DFT results

* FeZr6Hf2 (#189): r2SCAN net magnetization 0.0 μB per atom
* W18O49 (P2/m): r²SCAN+U net magnetization 0.0 μB per atom
* Al44ThLiSi14 (#83): r2SCAN net magnetization 0.0 μB per atom
* FeRuSi(100) surface (#63), 3.8 Å thin film: PBEsol net magnetization 0.7 μB per atom
* Sr3CoN3 (P63/m): r2SCAN net magnetization 0.0 μB per atom
* La8CoRh2Cu (P2/m): r2SCAN net magnetization 0.0 μB per atom
* OsPr3 (#62): r2SCAN (remark: 4f moments left out) net magnetization 0.0 μB per atom
* Mn2ZnCu4O8Te (#12): r²SCAN+U net magnetization 0.0 μB per atom
* Au2Mg2Ba7 (#65): r2SCAN net magnetization 0.0 μB per atom
* Cu5Li2Na3O6F2 (#11): r2SCAN (remark: the magnetic order is undecided) net magnetization 0.0 μB per atom
* CaSr2Ba9 (#123): r2SCAN net magnetization 0.1 μB per atom
* C15 Co2Yb, biaxial ε∥ = +1%, (001) plane: r2SCAN net magnetization 1.0 μB per atom
* CsRb2Bi2Nb3O12 (R-3m): r2SCAN net magnetization 0.0 μB per atom
* Li3B2C6 (#42): PBEsol net magnetization 0.0 μB per atom
* IrOs2Re (#63): r2SCAN net magnetization 0.0 μB per atom
* AlFe2(110) surface (#141), 6.3 Å thin film: r²SCAN+rVV10 net magnetization 1.7 μB per atom
* NbRbF5 (#15): r2SCAN net magnetization 0.1 μB per atom
* GdPt2Ge2 (P4/nmm): r2SCAN net magnetization 1.5 μB per atom
* TiPb5O8 (#66): r²SCAN+rVV10 net magnetization 0.0 μB per atom
* In2Ga4O9 (P-3c1): HSE06 net magnetization 0.0 μB per atom
* YPu2F8 (C2/m): r²SCAN+U net magnetization 1.0 μB per atom
* NpCsSe3 (#221): r²SCAN+rVV10 net magnetization 0.4 μB per atom
* Co4N (Pm-3m): WC net magnetization 1.2 μB per atom
* Co3RuY2 (#166): PBEsol net magnetization 0.4 μB per atom
* Ir2Ba5O10 (#20): r2SCAN net magnetization 0.0 μB per atom
* Ti4LaSr3O12 (#38): r²SCAN+U net magnetization 0.1 μB per atom
* Al4ZnCuCsGe4S12 (#82): r²SCAN+rVV10 net magnetization 0.0 μB per atom
* Y4Na5Si4O17 (#82): r2SCAN (remark: the magnetic order is undecided) net magnetization 0.0 μB per atom
* Rh2CoLi2O6 (#12): r²SCAN+U net magnetization 0.0 μB per atom
* Gd4GaSbS9 (Aea2): HSE06+D3 (remark: in its own antiferromagnetic order) net magnetization 0.0 μB per atom
* NaCl-type scandium antimonide: r²SCAN+rVV10 net magnetization 0.0 μB per atom
* InRh2Ta2, (001) surface slab, ca. 8 Å thick, in the ordered crystal's own setting, outermost Ta sites occupied by V: PBEsol net magnetization 0.9 μB per atom